Simulation summary

r2SCAN gives Pd7Te (space group Fm-3m) a ratio of the second-largest to the largest principal plasma energy of 1, a solar absorptivity of a planar surface of 34 %, a T_vis (daylight, 10 nm thick film) of 20 %, a −ε′/ε″ (633 nm) of 0.42, a reflectivity R(λ = 633 nm) of 66 % and a polarization contrast in reflectance at 633 nm of 0 points.

r2SCAN+rVV10 predicts that CeDy2S6Tl3 (space group No. 12) (remark: 4f levels left out) has an energy above the convex hull of 4 meV/atom, a volumetric mass density of 6.65 g/cm3, a net magnetic moment excluding Dy 4f moments of 0.00 μB per formula unit and a formation energy with SOC of -1.696 eV per atom.

r2SCAN+rVV10 gives Na3PuSe8Y3 (space group No. 166) a n(Y 4d) per atom summed over filled states of 1.8, a n(Pu 6d) per atom summed over filled states of 2.4, a n(Pu 5f) per atom summed over filled states of 5.1, an occupied Pu 5f band center relative to the valence band maximum of -1.16 eV, a n(Se 4p) per atom summed over filled states of 4.7 and an occupied Se 4p band center relative to the valence band maximum of -1.70 eV.

r2SCAN gives an Au4CeSi2(010) slab (space group No. 65) (terminated by 2 Au, with Si beneath) an atom-projected moment m of the Ce atoms closest to the surface of 1.00 μB.

r2SCAN predicts that Sb2Sc2YZr (space group No. 107) has an average Bader charge of Y of 1.52 e, an average Bader charge of Sc of 0.99 e, an average Bader charge of Zr of 0.81 e and an average Bader charge of Sb of -2.15 e.

r2SCAN predicts that ordered Ba0.5Ca0.5F2 (space group No. 123) has a second-order elastic constant C11 of 107 GPa, a second-order elastic constant C12 of 48.9 GPa, a second-order elastic constant C13 of 48.8 GPa, a second-order elastic constant C33 of 141 GPa, a second-order elastic constant C44 of 24.5 GPa and a second-order elastic constant C66 of 37.9 GPa.

r2SCAN gives Cu4Er3Si4 (space group No. 71) a second-order elastic constant C44 of 81.0 GPa, a second-order elastic constant C55 of 84.9 GPa and a second-order elastic constant C66 of 105 GPa.

r2SCAN predicts that In3La2Ni4 (space group No. 64) has a real dielectric function ε1(633 nm) of 1.7 and an ε2 at 633 nm of 17.

r2SCAN with HSE06 band edges predicts that N substituting for O (NO) in O5S2Tb2Ti2 (space group No. 139) (8g site at (0, 0.5, 0.1), under growth conditions most favorable to the defect) (remark: further charges may be stable) has an E_form at the VBM (q = +1) of 3.09 eV, an E_form at the VBM (q = 0) of 2.12 eV and an E_form at the VBM (q = -1) of 2.21 eV.

PBEsol predicts that Ru4Pd4Ni (space group I4/mmm) has a volume per atom of 13.6 Å³/atom.

r2SCAN predicts that CaLaMgTaO6 (space group Pc) has a second-order elastic constant C46 of 2.7 GPa.

HSE06 gives MoNi (space group No. 129) a formation energy per atom of 0.21 eV per atom.